Simulation summary

According to r2SCAN, B2 CoGa (Pm-3m) has a largest spin moment within a sphere of 0.72 μB. At the r2SCAN+rVV10 level, a-ZnGeInOx (Zn:Ge:In = 68:19:13) (remark: a learned potential made the glass) shows a harmonic heat capacity (100 K) of 0.222 J/(g K), a harmonic heat capacity (150 K) of 0.313 J/(g K), a harmonic heat capacity (200 K) of 0.381 J/(g K), a harmonic heat capacity (250 K) of 0.432 J/(g K), a harmonic heat capacity (300 K) of 0.469 J/(g K) and a harmonic heat capacity (400 K) of 0.517 J/(g K). According to r2SCAN, Mg3Au4Ge (R-3m) has a resistivity times mean free path along worst axis of 14.6 ×10⁻¹⁶ Ω m². According to r2SCAN, RhRuTe4 (P21/c) has a permittivity at 633 nm (ε1) of 20 and a permittivity at 633 nm (ε2) of 17. According to HSE06, Ba5Se4Te (I4/m) has a density of 4.953 g/cm³, a mean distance to the nearest neighbour of 3.290 Å, a lattice constant a of 10.61 Å, a lattice constant c of 6.729 Å and a mean distance from the Ba site to its 6 nearest neighbours of 3.360 Å. According to r2SCAN, hexagonal Ta2N (P-31m) has a unscreened plasma energy of free electrons of 4.02 eV, a least unscreened plasma energy over polarisations of 3.28 eV, a lowest plasmon of 21.26 eV, a sunlight absorbed by an opaque piece of 47 %, a daylight through a 10 nm film of 20 % and a width of hyperbolic range of 0.00 eV. At the PET-OMat-S (machine-learned potential) level, AgCu8 (C2/m) shows a lowest optical phonon at the zone centre (negative if imaginary) of 108.6 cm⁻¹. At the r2SCAN level, Y12Cu6In (Im-3) shows a permittivity at 633 nm (ε1) of -2.7 and a permittivity at 633 nm (ε2) of 16. According to r2SCAN, a neutral Ta vacancy in half-Heusler TaCoSn (F-43m) (Ta-rich) has a unrelaxed formation energy of 4.12 eV and a change of net moment of 1 μB. At the r2SCAN level, La2SnGe (P21/m) shows a states at Fermi level with spin-orbit coupling of 0.72 per eV per atom. According to r2SCAN, NiCd (Cmmm) (no spin) has a theoretical band gap of 0.0 eV. At the HSE06 level, Rb4SeS (P4/mmm) shows a theoretical band gap of 2.8 eV. At the r2SCAN level, Bi2InRhO6 (P21/c) shows a mean Bader charge (Bi) of 1.93 e, a mean Bader charge (In) of 1.93 e, a mean Bader charge (Rh) of 1.36 e and a mean Bader charge (O) of -1.19 e. According to LDA, TiRhAl6 (P4/mmm) (remark: doubtful: it includes the strain energy of another functional's geometry) has a formation energy of -0.4 eV per atom. At the r2SCAN level, CsBa2Zn2F9 (R3m) shows a distance to the next valence band of 0.00 eV. At the r2SCAN level, Ca2Cu3ZnAl4 (P-4m2) (remark: metallic, and in good metals electrons carry most of the heat) shows a bulk over shear modulus of 2.61, a longitudinal sound speed of 5.28 km/s, a transverse sound speed of 2.66 km/s, a mean sound speed of 2.98 km/s, a Debye temperature of 338 K and a minimum lattice thermal conductivity of 0.86 W/(m K).